DFT results

r2SCAN+rVV10 predicts that Y3N2 [R-3m] has a bulk modulus of 103 GPa.

r2SCAN predicts that Mg3PN [R-3c] has a bulk modulus of 97 GPa.